Calculated properties

| Crystal | Space group | Method | Result |
|---|---|---|---|
| C22H32Na2O16 | P-1 | r²SCAN+rVV10 | 44 component of the elastic stiffness tensor in Voigt notation 7.8 GPa; 55 component of the elastic stiffness tensor in Voigt notation 9.9 GPa; 66 component of the elastic stiffness tensor in Voigt notation 10.2 GPa; 14 component of the elastic stiffness tensor in Voigt notation 0.2 GPa; 15 component of the elastic stiffness tensor in Voigt notation -0.2 GPa; 16 component of the elastic stiffness tensor in Voigt notation 3.9 GPa |
| O3 Te1 Tl2 | P2_1/c | r²SCAN+rVV10 | 46 component of the elastic stiffness tensor in Voigt notation 1.6 GPa |
| scheelite-type SrCrO4 | - | r²SCAN | 11 component of the elastic stiffness tensor in Voigt notation 124 GPa; 12 component of the elastic stiffness tensor in Voigt notation 58.9 GPa; 13 component of the elastic stiffness tensor in Voigt notation 54.0 GPa; 33 component of the elastic stiffness tensor in Voigt notation 116 GPa; 44 component of the elastic stiffness tensor in Voigt notation 37.1 GPa; 66 component of the elastic stiffness tensor in Voigt notation 34.1 GPa |
| Ge3 Pd1 Sc3 | C2/m | r²SCAN | 46 component of the elastic stiffness tensor in Voigt notation 5.4 GPa |
| F1 La1 O3 Se1 | P2_1/c | r²SCAN | 11 component of the elastic stiffness tensor in Voigt notation 94.8 GPa; 12 component of the elastic stiffness tensor in Voigt notation 38.0 GPa; 13 component of the elastic stiffness tensor in Voigt notation 46.5 GPa; 22 component of the elastic stiffness tensor in Voigt notation 123 GPa; 23 component of the elastic stiffness tensor in Voigt notation 40.7 GPa; 33 component of the elastic stiffness tensor in Voigt notation 113 GPa |
| Hf1 N4 Sc4 | I4/m | r²SCAN | 16 component of the elastic stiffness tensor in Voigt notation -10.7 GPa |
| Al1 Cu3 Pd4 | I4/mmm | r²SCAN | 11 component of the elastic stiffness tensor in Voigt notation 288 GPa; 12 component of the elastic stiffness tensor in Voigt notation 83.7 GPa; 13 component of the elastic stiffness tensor in Voigt notation 156 GPa; 33 component of the elastic stiffness tensor in Voigt notation 215 GPa; 44 component of the elastic stiffness tensor in Voigt notation 98.4 GPa; 66 component of the elastic stiffness tensor in Voigt notation 15.4 GPa |
| Ca3 Cr3 N5 | P-1 | r²SCAN | 45 component of the elastic stiffness tensor in Voigt notation 3.6 GPa; 46 component of the elastic stiffness tensor in Voigt notation -15.1 GPa; 56 component of the elastic stiffness tensor in Voigt notation -8.8 GPa |
| CdSb2 | I4122 | r²SCAN+rVV10 | 11 component of the elastic stiffness tensor in Voigt notation 41.0 GPa; 12 component of the elastic stiffness tensor in Voigt notation 33.5 GPa; 13 component of the elastic stiffness tensor in Voigt notation 28.5 GPa; 33 component of the elastic stiffness tensor in Voigt notation 67.4 GPa; 44 component of the elastic stiffness tensor in Voigt notation 26.6 GPa; 66 component of the elastic stiffness tensor in Voigt notation 28.6 GPa |
| Al1 Sr6 Zn5 | Cmmm | r²SCAN | 44 component of the elastic stiffness tensor in Voigt notation 22.9 GPa; 55 component of the elastic stiffness tensor in Voigt notation 24.9 GPa; 66 component of the elastic stiffness tensor in Voigt notation 13.0 GPa |
| Ca2 Ga3 Zn1 | Cm | r²SCAN | 46 component of the elastic stiffness tensor in Voigt notation 12.3 GPa |
| B1 Y1 | Cmcm | r²SCAN+rVV10 | 11 component of the elastic stiffness tensor in Voigt notation 161 GPa; 12 component of the elastic stiffness tensor in Voigt notation 46.8 GPa; 13 component of the elastic stiffness tensor in Voigt notation 1.5 GPa; 22 component of the elastic stiffness tensor in Voigt notation 105 GPa; 23 component of the elastic stiffness tensor in Voigt notation 19.0 GPa; 33 component of the elastic stiffness tensor in Voigt notation 270 GPa |
| La4Ni2Zn3 | P2/m | r²SCAN | 11 component of the elastic stiffness tensor in Voigt notation 68.2 GPa; 12 component of the elastic stiffness tensor in Voigt notation 36.4 GPa; 13 component of the elastic stiffness tensor in Voigt notation 33.2 GPa; 22 component of the elastic stiffness tensor in Voigt notation 78.6 GPa; 23 component of the elastic stiffness tensor in Voigt notation 44.1 GPa; 33 component of the elastic stiffness tensor in Voigt notation 88.2 GPa |
| Pd1 Rh1 Se4 Ti1 | Cm | r²SCAN | 46 component of the elastic stiffness tensor in Voigt notation -2.6 GPa |
| Ca2 Ga3 Ir2 Zn1 | Cm | r²SCAN | 11 component of the elastic stiffness tensor in Voigt notation 83.1 GPa; 12 component of the elastic stiffness tensor in Voigt notation 29.3 GPa; 13 component of the elastic stiffness tensor in Voigt notation 25.5 GPa; 22 component of the elastic stiffness tensor in Voigt notation 113 GPa; 23 component of the elastic stiffness tensor in Voigt notation 81.3 GPa; 33 component of the elastic stiffness tensor in Voigt notation 91.5 GPa |
| Mg2NbRh4In | P4/mmm | r²SCAN | 11 component of the elastic stiffness tensor in Voigt notation 277 GPa; 12 component of the elastic stiffness tensor in Voigt notation 98.4 GPa; 13 component of the elastic stiffness tensor in Voigt notation 143 GPa; 33 component of the elastic stiffness tensor in Voigt notation 213 GPa; 44 component of the elastic stiffness tensor in Voigt notation 90.5 GPa; 66 component of the elastic stiffness tensor in Voigt notation 80.4 GPa |
| As1 Hg1 P1 | P1 | r²SCAN | 24 component of the elastic stiffness tensor in Voigt notation -5.0 GPa; 25 component of the elastic stiffness tensor in Voigt notation -1.4 GPa; 26 component of the elastic stiffness tensor in Voigt notation -8.9 GPa; 34 component of the elastic stiffness tensor in Voigt notation -7.6 GPa; 35 component of the elastic stiffness tensor in Voigt notation -11.8 GPa; 36 component of the elastic stiffness tensor in Voigt notation 7.2 GPa |
| TaNbPd | P4/nmm | r²SCAN | 11 component of the elastic stiffness tensor in Voigt notation 275 GPa; 12 component of the elastic stiffness tensor in Voigt notation 179 GPa; 13 component of the elastic stiffness tensor in Voigt notation 154 GPa; 33 component of the elastic stiffness tensor in Voigt notation 285 GPa; 44 component of the elastic stiffness tensor in Voigt notation 62.0 GPa; 66 component of the elastic stiffness tensor in Voigt notation 85.5 GPa |
| Ni2CuB | C2/m | r²SCAN | 44 component of the elastic stiffness tensor in Voigt notation 75.7 GPa; 55 component of the elastic stiffness tensor in Voigt notation 88.4 GPa; 66 component of the elastic stiffness tensor in Voigt notation 124 GPa; 15 component of the elastic stiffness tensor in Voigt notation 26.7 GPa; 25 component of the elastic stiffness tensor in Voigt notation 6.9 GPa; 35 component of the elastic stiffness tensor in Voigt notation -15.5 GPa |
| Au1 S2 Sb2 | P2_1/m | r²SCAN+rVV10 | 11 component of the elastic stiffness tensor in Voigt notation 46.8 GPa; 12 component of the elastic stiffness tensor in Voigt notation 20.3 GPa; 13 component of the elastic stiffness tensor in Voigt notation 22.9 GPa; 23 component of the elastic stiffness tensor in Voigt notation 31.5 GPa; 33 component of the elastic stiffness tensor in Voigt notation 34.9 GPa |
| Mn4 Pr3 Sn4 | Immm | r²SCAN | 11 component of the elastic stiffness tensor in Voigt notation 133 GPa; 12 component of the elastic stiffness tensor in Voigt notation 50.6 GPa; 13 component of the elastic stiffness tensor in Voigt notation 37.1 GPa; 22 component of the elastic stiffness tensor in Voigt notation 109 GPa; 23 component of the elastic stiffness tensor in Voigt notation 31.9 GPa; 33 component of the elastic stiffness tensor in Voigt notation 142 GPa |
| GaAlSe3 | Cmc21 | r²SCAN+rVV10 and r²SCAN | 11 component of the elastic stiffness tensor in Voigt notation 116 GPa; 12 component of the elastic stiffness tensor in Voigt notation 17.9 GPa; 13 component of the elastic stiffness tensor in Voigt notation 30.3 GPa; 22 component of the elastic stiffness tensor in Voigt notation 39.7 GPa; 23 component of the elastic stiffness tensor in Voigt notation 7.1 GPa; 33 component of the elastic stiffness tensor in Voigt notation 150 GPa |
| BiTeCl | P63mc | r²SCAN+rVV10 | 11 component of the elastic stiffness tensor in Voigt notation 54.6 GPa; 12 component of the elastic stiffness tensor in Voigt notation 19.2 GPa; 13 component of the elastic stiffness tensor in Voigt notation 14.2 GPa; 33 component of the elastic stiffness tensor in Voigt notation 24.9 GPa; 44 component of the elastic stiffness tensor in Voigt notation 10.3 GPa |
| Co1 Mg2 Sc3 | Cmmm | r²SCAN | 44 component of the elastic stiffness tensor in Voigt notation 25.7 GPa; 55 component of the elastic stiffness tensor in Voigt notation 23.5 GPa; 66 component of the elastic stiffness tensor in Voigt notation 26.1 GPa |
| alpha-Cu(H2PO2)2 | - | r²SCAN+rVV10 | 11 component of the elastic stiffness tensor in Voigt notation 36.9 GPa; 12 component of the elastic stiffness tensor in Voigt notation 15.2 GPa; 13 component of the elastic stiffness tensor in Voigt notation 12.6 GPa; 22 component of the elastic stiffness tensor in Voigt notation 38.3 GPa; 23 component of the elastic stiffness tensor in Voigt notation 11.7 GPa; 33 component of the elastic stiffness tensor in Voigt notation 53.6 GPa |
| Y4AlGe4 | C2/m | r²SCAN | 46 component of the elastic stiffness tensor in Voigt notation 6.6 GPa |
| Ag1 Cu6 Pd1 | P4/mmm | r²SCAN | 11 component of the elastic stiffness tensor in Voigt notation 197 GPa; 12 component of the elastic stiffness tensor in Voigt notation 132 GPa; 13 component of the elastic stiffness tensor in Voigt notation 136 GPa; 33 component of the elastic stiffness tensor in Voigt notation 195 GPa; 44 component of the elastic stiffness tensor in Voigt notation 85.1 GPa; 66 component of the elastic stiffness tensor in Voigt notation 81.4 GPa |
| Mg5 Ti1 Zn6 | Cmmm | r²SCAN | 44 component of the elastic stiffness tensor in Voigt notation 54.8 GPa; 55 component of the elastic stiffness tensor in Voigt notation 59.4 GPa; 66 component of the elastic stiffness tensor in Voigt notation 17.4 GPa |
| Hf3 In2 Zr2 | C2/m | r²SCAN | 46 component of the elastic stiffness tensor in Voigt notation -2.4 GPa |
| MnRuIrSi | F-43m | r²SCAN | 11 component of the elastic stiffness tensor in Voigt notation 414 GPa; 12 component of the elastic stiffness tensor in Voigt notation 185 GPa; 44 component of the elastic stiffness tensor in Voigt notation 126 GPa |
| Sr3Mg4Au4 | Immm | r²SCAN | 11 component of the elastic stiffness tensor in Voigt notation 74.8 GPa; 12 component of the elastic stiffness tensor in Voigt notation 48.2 GPa; 13 component of the elastic stiffness tensor in Voigt notation 34.0 GPa; 22 component of the elastic stiffness tensor in Voigt notation 69.1 GPa; 23 component of the elastic stiffness tensor in Voigt notation 27.6 GPa; 33 component of the elastic stiffness tensor in Voigt notation 81.2 GPa |
| La8 Sb5 Si1 | I-4 | r²SCAN+rVV10 | 11 component of the elastic stiffness tensor in Voigt notation 114 GPa; 12 component of the elastic stiffness tensor in Voigt notation 36.1 GPa; 13 component of the elastic stiffness tensor in Voigt notation 31.1 GPa; 33 component of the elastic stiffness tensor in Voigt notation 105 GPa; 44 component of the elastic stiffness tensor in Voigt notation 23.8 GPa; 66 component of the elastic stiffness tensor in Voigt notation 25.9 GPa |